Within r²SCAN+rVV10 with HSE06 band edges, F on Se's site in InSe3 (P1) (site 1a at 0.56 0.9 0.86) is found to have a zero-phonon transition energy for hole capture by the q = 0 defect of 1.03 eV, a dFC (hole capture, initial charge state 0) of 0.41 eV, an average vibrational quantum for hole capture by a center of charge 0 of 18 meV, a HR factor S, lower limit (h⁺ capture, charge state 0) of 22.3, a classical hole capture barrier from the configuration coordinate diagram (initial charge 0) of 0.23 eV and a peak photon energy emitted if hole capture by the 0 charge state is radiative of 0.61 eV.
Within r²SCAN with HSE06 band edges, Al on Zr's site in K2ZrGe2O7 (C2/c) is found to have a ZPL (e⁻ capture at q = 0) of 3.84 eV, a dFC (electron capture, initial charge state 0) of 1.44 eV, a mean phonon energy of the q → q − 1 electron-capture transition with q = 0 of 57 meV, a lower limit of the Huang-Rhys parameter for electron capture at q = 0 of 25.4, a classical nonradiative multiphonon (NMP) barrier for electron capture in charge state 0 of 1.00 eV and a luminescence band maximum for radiative capture of an electron by the defect with charge 0 of 2.40 eV.
Cr on Zr's site in CaZrV2O8 (I-4m2) was studied in r²SCAN with HSE06 band edges, where its ZPL (e⁻ capture at q = 0) equals 2.10 eV, its dFC (electron capture, initial charge state 0) equals 1.17 eV, its mean phonon energy of the q → q − 1 electron-capture transition with q = 0 equals 65 meV, its lower limit of the Huang-Rhys parameter for electron capture at q = 0 equals 17.9, its classical nonradiative multiphonon (NMP) barrier for electron capture in charge state 0 equals 0.19 eV and its luminescence band maximum for radiative capture of an electron by the defect with charge 0 equals 0.93 eV.
A vacancy on the oxygen sublattice in Ti₂ZrPb₃O₉ (Cm, No. 8) (site 2a at 0.12 0 0.66) was studied in r²SCAN with HSE06 band edges (remark: further charges may be stable), where its zero-phonon transition energy for hole capture by the q = 0 defect equals 2.67 eV, its dFC (hole capture, initial charge state 0) equals 0.80 eV, its average vibrational quantum for hole capture by a center of charge 0 equals 41 meV, its HR factor S, lower limit (h⁺ capture, charge state 0) equals 19.6, its classical hole capture barrier from the configuration coordinate diagram (initial charge 0) equals 1.10 eV and its peak photon energy emitted if hole capture by the 0 charge state is radiative equals 1.87 eV.
Within r²SCAN with HSE06 band edges, interstitial hydrogen in Tb₃WO₉B (P6₃, No. 173) is found to have a zero-phonon transition energy for hole capture by the q = 0 defect of 3.64 eV, a dFC (hole capture, initial charge state 0) of 0.92 eV, an average vibrational quantum for hole capture by a center of charge 0 of 84 meV, a HR factor S, lower limit (h⁺ capture, charge state 0) of 11.0, a classical hole capture barrier from the configuration coordinate diagram (initial charge 0) of 2.00 eV and a peak photon energy emitted if hole capture by the 0 charge state is radiative of 2.72 eV.
Within r²SCAN+rVV10 with HSE06 band edges, Si on Ga's site in Cu2GaAlTe4 (I-4) is found to have a zero-phonon transition energy for hole capture by the q = 0 defect of 1.12 eV, a dFC (hole capture, initial charge state 0) of 0.18 eV, an average vibrational quantum for hole capture by a center of charge 0 of 20 meV, a HR factor S, lower limit (h⁺ capture, charge state 0) of 9.3, a classical hole capture barrier from the configuration coordinate diagram (initial charge 0) of 1.18 eV and a peak photon energy emitted if hole capture by the 0 charge state is radiative of 0.93 eV.
Within r²SCAN with HSE06 band edges, interstitial bromine in Pb₂BO₃Br (P321, No. 150) is found to have a ZPL (e⁻ capture at q = 0) of 3.20 eV, a dFC (electron capture, initial charge state 0) of 1.61 eV, a luminescence band maximum for radiative capture of an electron by the defect with charge 0 of 1.60 eV and a luminescence band width at 300 K for capture of an electron by the defect with charge 0 of 0.70 eV.
Within r²SCAN+rVV10 with HSE06 band edges, S vacancy in Hf2TeS6 (C2/m) (site 4i at 0.49 0 0.74) is found to have a ZPL (e⁻ capture at q = +2) of 1.03 eV, a dFC (electron capture, initial charge state +2) of 0.77 eV, a mean phonon energy of the q → q − 1 electron-capture transition with q = +2 of 26 meV, a lower limit of the Huang-Rhys parameter for electron capture at q = +2 of 29.3 and a classical nonradiative multiphonon (NMP) barrier for electron capture in charge state +2 of 0.02 eV.
Within r²SCAN with HSE06 band edges, Si on Ga's site in BaGa(BO3)F2 (P63/m) is found to have a zero-phonon transition energy for hole capture by the q = 0 defect of 6.16 eV, a dFC (hole capture, initial charge state 0) of 2.49 eV, an average vibrational quantum for hole capture by a center of charge 0 of 56 meV, a HR factor S, lower limit (h⁺ capture, charge state 0) of 44.6, a classical hole capture barrier from the configuration coordinate diagram (initial charge 0) of 1.36 eV and a peak photon energy emitted if hole capture by the 0 charge state is radiative of 3.67 eV.
A substitutional manganese impurity at the scandium site in TiSc₂CaO₆ (R3, No. 146) (site 3a at 0 0 0.22) was studied in r²SCAN with HSE06 band edges (remark: further charges may be stable), where its zero-phonon transition energy for hole capture by the q = 0 defect equals 2.95 eV, its dFC (hole capture, initial charge state 0) equals 1.28 eV, its average vibrational quantum for hole capture by a center of charge 0 equals 57 meV, its HR factor S, lower limit (h⁺ capture, charge state 0) equals 22.4, its classical hole capture barrier from the configuration coordinate diagram (initial charge 0) equals 0.54 eV and its peak photon energy emitted if hole capture by the 0 charge state is radiative equals 1.67 eV.
Zn on Cu's site in LiCuO (I4/mmm) was studied in r²SCAN with HSE06 band edges, where its zero-phonon transition energy for hole capture by the q = 0 defect equals 1.59 eV, its dFC (hole capture, initial charge state 0) equals 0.66 eV, its average vibrational quantum for hole capture by a center of charge 0 equals 33 meV, its classical hole capture barrier from the configuration coordinate diagram (initial charge 0) equals 0.32 eV, its peak photon energy emitted if hole capture by the 0 charge state is radiative equals 0.93 eV and its full width at half maximum of the emission band at 300 K for hole capture at charge 0 equals 0.46 eV.
Within r²SCAN+rVV10 with HSE06 band edges, a substitutional iron impurity at the zinc site in chalcopyrite ZnSiSb₂ is found to have a ZPL (e⁻ capture at q = 0) of 0.71 eV, a dFC (electron capture, initial charge state 0) of 0.09 eV, a luminescence band maximum for radiative capture of an electron by the defect with charge 0 of 0.62 eV and a luminescence band width at 300 K for capture of an electron by the defect with charge 0 of 0.16 eV.
Interstitial oxygen in CaFe2O4-type La₂BaO₄ was studied in r²SCAN with HSE06 band edges (remark: further charges may be stable), where its ZPL (e⁻ capture at q = 0) equals 2.47 eV and its classical nonradiative multiphonon (NMP) barrier for electron capture in charge state 0 equals 0.00 eV.
A substitutional terbium impurity at the titanium site in TiSiO₄ (F4̄3m, No. 216) was studied in r²SCAN with HSE06 band edges (remark: further charges may be stable), where its ZPL (e⁻ capture at q = 0) equals 3.72 eV, its dFC (electron capture, initial charge state 0) equals 1.14 eV, its luminescence band maximum for radiative capture of an electron by the defect with charge 0 equals 2.58 eV and its luminescence band width at 300 K for capture of an electron by the defect with charge 0 equals 0.75 eV.
Within r²SCAN+rVV10 with HSE06 band edges, interstitial H in 3R-MoSeS (R3m) (remark: further charges may be stable) is found to have a zero-phonon transition energy for hole capture by the q = 0 defect of 0.95 eV, a dFC (hole capture, initial charge state 0) of 0.08 eV, a peak photon energy emitted if hole capture by the 0 charge state is radiative of 0.87 eV and a full width at half maximum of the emission band at 300 K for hole capture at charge 0 of 0.15 eV.
Within r²SCAN with HSE06 band edges, a vacancy on the magnesium sublattice in calcium ferrite-type Al₂MgO₄ (remark: further charges may be stable) is found to have a ZPL (e⁻ capture at q = -1) of 5.34 eV, a dFC (electron capture, initial charge state -1) of 1.60 eV, a mean phonon energy of the q → q − 1 electron-capture transition with q = -1 of 74 meV, a lower limit of the Huang-Rhys parameter for electron capture at q = -1 of 21.7, a classical nonradiative multiphonon (NMP) barrier for electron capture in charge state -1 of 2.18 eV and a luminescence band maximum for radiative capture of an electron by the defect with charge -1 of 3.74 eV.